Calculated properties

r²SCAN run on BaIn6O12Sr2 (space group No. 174) finished: cell volume V = 286.7 Å³, number of formula units Z = 1
r²SCAN run on CrZn6 (space group Fm-3m) finished: cell volume V (Z = 4) = 427.8 Å³
PBE+D3(BJ) run on BaK2O4Sn (space group No. 2) finished: cell volume V = 139.3 Å³, number of formula units Z = 1, volume per atom = 17.41 Å³
r²SCAN+U run on GeO8Ti3 (space group No. 115) finished: cell volume V (Z = 1) = 135.0 Å³, volume per atom = 11.25 Å³
GGA-PBE run on Al5RuW2 (space group No. 123) finished: cell volume V (Z = 1) = 121.2 Å³
GGA-PBEsol run on C3Si5Sn2 (space group No. 44) finished: cell volume V = 309.6 Å³, number of atoms in the cell = 20, volume per atom = 15.48 Å³
OFR2 run on NbSi2Ti2 (space group No. 127) finished: cell volume V = 151.5 Å³, number of formula units Z = 2
r²SCAN run on InO3Sc (space group No. 161) finished: cell volume V (hexagonal axes) = 366.9 Å³, number of formula units Z = 6
HSE run on ordered K0.5Na0.5InBr2 (space group No. 10) finished: cell volume V (8 atoms) = 280.2 Å³, volume per atom = 35.02 Å³
TM run on MgRh2W (space group No. 123) finished: cell volume V (Z = 1) = 58.84 Å³
r²SCAN+rVV10 run on Co7K4O16 (space group No. 4) finished: cell volume V = 655.1 Å³, number of atoms in the cell = 54
rSCAN run on rock salt CNb (space group No. 225) finished: cell volume V = 89.21 Å³, number of formula units Z = 4
r²SCAN+U+rVV10 run on BaGd2NiO5 (space group Immm) finished: cell volume V (18 atoms) = 251.1 Å³
r²SCAN run on InSSe2Y (space group No. 9) finished: cell volume V = 528.9 Å³, number of atoms in the cell = 20
PBE+U run on Pt4VNb3O13 (space group R3m) finished: cell volume V (hexagonal axes, 63 atoms) = 858.1 Å³, volume per atom = 13.62 Å³
r²SCAN run on M'-GdO4Ta finished: cell volume V = 151.6 Å³, number of formula units Z = 2
r²SCAN run on CdZnP4 (space group P21/c) finished: cell volume V (24 atoms) = 513.8 Å³
r²SCAN run on B4C36Sc15Zr21 (space group No. 123) finished: cell volume V = 970.5 Å³, number of atoms in the cell = 76
r²SCAN+U run on AgCo2F8Ni (space group No. 65) finished: cell volume V = 292.3 Å³, number of formula units Z = 2
HSE run on In7Ga8Al16IrO48 (space group P2) finished: cell volume V = 921.6 Å³, number of atoms in the cell = 80
SG4 run on AlPd2 (space group No. 62) finished: cell volume V (Z = 4) = 169.5 Å³
DFT-LDA run on AlAsGaN (space group No. 156) finished: cell volume V = 63.01 Å³, number of atoms in the cell = 4
r²SCAN run on LaRh2Si2 (space group I4/mmm) finished: cell volume V = 176.2 Å³, number of formula units Z = 2, volume per atom = 17.62 Å³
PET-OMat-S (machine-learned potential) run on MgO (space group No. 136) finished: cell volume V = 102.2 Å³, number of atoms in the cell = 8, volume per atom = 12.78 Å³
PET-OMat-S+D3(BJ) (machine-learned potential) run on Mo3S8W (space group No. 194) finished: cell volume V = 420.8 Å³, number of formula units Z = 2
r²SCAN run on PtScZr2 (space group No. 71) finished: cell volume V = 162.4 Å³, number of formula units Z = 2
GGA-PBEsol run on MgSeTe3Zn3 (space group No. 38) finished: cell volume V = 444.1 Å³, number of formula units Z = 2, volume per atom = 27.76 Å³
PET-OMat-S (machine-learned potential) run on NbCu4 (space group I4/m) finished: cell volume V = 132.1 Å³, number of atoms in the cell = 10
GGA-PBE run on CrS6ScSi2 (space group No. 13) finished: cell volume V (20 atoms) = 464.4 Å³
r²SCAN run on As3PSc4 (space group No. 65) finished: cell volume V = 321.2 Å³, number of formula units Z = 2
r²SCAN+rVV10 run on Tl2Cu2MgO4 (space group I4/mmm) finished: cell volume V = 295.4 Å³, number of formula units Z = 2
r²SCANh run on Ga16Ge8N32PbZn7 (space group No. 121) finished: cell volume V (Z = 2) = 1471 Å³, volume per atom = 11.49 Å³